Simulation summary

NbMoTe$_4$ (P$\bar{6}$m2) | r2SCAN+rVV10 | unit-cell volume: 158.6 Å³ | number of formula units Z: 1 | volume per atom: 26.43 Å³
Sc$_2$In$_2$AlN$_5$ (C2/m) | DFT-PBEsol | unit-cell volume: 224.0 Å³ | number of formula units Z: 2
TbOF (P4/nmm) | DFT-PBEsol | unit-cell volume: 70.22 Å³ | number of formula units Z: 2 | volume per atom: 11.70 Å³
LiPb2ReO6 (Fm-3m) | rSCAN | unit-cell volume (40 atoms): 496.2 Å³
Ca6HfO8 (Fm-3m) | DFT-HSE06 | unit-cell volume (60 atoms): 867.6 Å³
Y6In2C (Fm-3m) | DFT-PBEsol | unit-cell volume: 907.9 Å³ | number of formula units Z: 4
rock-salt CeS | DFT-HSE06 | unit-cell volume (Z = 4): 174.5 Å³ | volume per atom: 21.81 Å³
V$_3$MoO$_6$ (R$\bar{3}$) | r2SCAN+U | unit-cell volume (hexagonal axes): 658.2 Å³ | number of atoms in the cell: 60
ilmenite-type CaSnO$_3$ | r2SCAN+rVV10 | unit-cell volume (hexagonal axes): 397.4 Å³ | number of formula units Z: 6 | volume per atom: 13.25 Å³
V$_3$PdC (Pm$\bar{3}$m) | DFT-r2SCAN | unit-cell volume (5 atoms): 62.65 Å³
Pt$_2$AlSn$_4$ (R$\bar{3}$m) | DFT-r2SCAN | unit-cell volume (hexagonal axes, 21 atoms): 459.7 Å³
Ca$_3$RhGe$_3$ (Cmcm) | DFT-r2SCAN | unit-cell volume (Z = 4): 615.2 Å³ | volume per atom: 21.97 Å³
HfZrSnO6 (P21/c) | r2SCAN+rVV10 | unit-cell volume (Z = 8): 846.7 Å³
Ru2SiAs (P21/m) | DFT-r2SCAN | unit-cell volume (8 atoms): 113.5 Å³ | volume per atom: 14.19 Å³
NiCd$_2$Al (Pm) | MACE-MPA-0 (machine-learned potential) | unit-cell volume (Z = 2): 145.0 Å³
Mg$_5$AgIn (P4/mmm) | HSEsol | unit-cell volume: 152.1 Å³ | number of formula units Z: 1